## Ca2Pd5Zn12 (Cm)
DFT (r2SCAN) results
total magnetization: 0.00 μB per formula unit

## spherocobaltite (CoCO3)
r2SCAN+U results
magnetic moment: 0.00 μB per formula unit

## Li2CuO2 (Immm)
PBE+D3(BJ) results
remark: other calculations of this phase find no net moment
total magnetization: 1.0 μB per formula unit

## manganochromite (MnCr2O4)
r2SCAN+U results
magnetic moment: 1.00 μB per formula unit

## Sr2MnMoO6 (P2_1/c)
DFT (r2SCAN) results
total magnetization: 0.00 μB per formula unit

## Sc2CSe (P6_3/mmc)
hybrid DFT (HSE06) results
total magnetization: 0.00 μB per formula unit

## RbKNiO2 (C2/c)
DFT (r2SCAN) results
net moment per formula unit: 0.00 μB

## MoIn2SbO8 (Cmmm)
hybrid DFT (HSE06) results
remark: not the ground state
total magnetic moment: 1.00 μB per formula unit

## YIrSi3 (I4mm)
DFT (r2SCAN) results
total spin moment: 0.00 μB per formula unit

## Sr5Au2Ga (I4/mcm)
DFT (r2SCAN) results
magnetic moment per formula unit: 0.25 μB

## FrMnSb (P4/nmm)
PBEsol+SOC results
total spin moment: 0.00 μB/formula unit

## Nb3C (I4/mmm)
DFT (r2SCAN) results
total magnetic moment: 0.00 μB per formula unit

## Bi3(O2)(PO4)3 (C2)
DFT (r2SCAN) results
magnetic moment per formula unit: 2.0 μB

## NbRh4 (I4/m)
DFT (PBE) results
magnetic moment: 0.00 μB per formula unit

## Ba8PbZn15O24 (Fmm2)
r2SCANh results
magnetic moment per formula unit: 0.00 μB

## calcite-type FeBO3 (R-3c)
HSEsol results
remark: in its own antiferromagnetic order
magnetic moment per formula unit: 0.00 μB